DFT results

r2SCAN predicts that CoPd2ZrO6 in P1 has a magnetic moment of 0.00 μB per formula unit. WC predicts that Co4Ni3Cu in Pmmm (remark: another spin order may be lower) has a net moment of 8.47 μB/formula unit. r²SCAN+rVV10 predicts that Pt4SeS3 in P-4m2 has a net magnetic moment of 0.00 μB/formula unit. r²SCAN+rVV10 gives Cs4TlBr6 in P4/mnc (remark: the magnetic order is undecided) a net magnetic moment of 0.00 μB/formula unit. r2SCAN predicts that MgZnS2 in P-4m2 has a total spin moment per formula unit of 0.00 μB. PBE+U predicts that K2SrMn2F8 in R-3m has a magnetic moment per formula unit of 0.00 μB. optPBE-vdW gives Ni5Pd2Zn in I4/mmm (remark: another spin order may be lower) a magnetic moment of 2.66 μB per formula unit. HSE06 gives MnSO4 in C2/c (remark: not the ground state) a total magnetic moment of 5.00 μB per formula unit. PBEsol+SOC predicts that InFeF6 in P-1 has a total magnetic moment per formula unit of 0.00 μB. HISS gives Co2Al3 in I4/mmm (remark: other calculations of this phase find no net moment) a net moment of 1.22 μB/formula unit. r²SCAN+rVV10 gives cobalt diselenide in R-3m a magnetic moment of 0.00 μB per formula unit. HSE06 predicts that nickel orthovanadate in P21/c has a magnetic moment per formula unit of 0.00 μB. LDA predicts that UPtGa in P-62m (remark: other calculations of this phase find no net moment) has a total magnetic moment per formula unit of 1.90 Bohr magnetons. PBE+U predicts that Mn4O3F9 in C2 (remark: another spin order may be lower) has a magnetic moment of 12.99 μB/formula unit. PBEsol gives Fe2Co4AlGaC2 in I4/mmm (remark: another spin order may be lower) a magnetic moment of 1.88 μB/formula unit. r2SCAN gives Rb5GdO4 in I-4m2 (remark: the magnetic order is undecided) a magnetic moment of 7.0 μB per formula unit. r2SCAN gives Li3BaCaPN4 in Cc a magnetic moment of 0.00 μB per formula unit. r2SCAN predicts that Y2TiMoCSi2 in P1 has a total spin moment of 0.41 μB per formula unit. r²SCAN+rVV10 predicts that Ba5Zn6 in Cmmm has a total magnetic moment of 0.00 μB per formula unit. r2SCAN predicts that Pa2N3F in P42/mcm has a net magnetisation of 0.00 μB per formula unit. r2SCAN gives RaFeO3 in P4/mbm a net magnetic moment of 0.00 μB/formula unit. r²SCAN+rVV10 predicts that NaTaN2 in Pna21 has a magnetic moment per formula unit of 0.00 μB. rev-vdW-DF2 gives BPSe4 in I222 a magnetic moment of 0.00 μB per formula unit. r²SCAN+rVV10 gives Nb3MoRu in Cmcm a net magnetic moment of 0.00 μB/formula unit.